DFT results

Task: estimate the r2SCAN result for BaLa2IrO6(O2) [P2/m, no. 10] (evaluated at temperature T = 600 K).
Answer: frequency at which the normalised accumulated lattice thermal conductivity reaches 50% 60 cm-1 and frequency at which the normalised accumulated lattice thermal conductivity reaches 90% 320 cm-1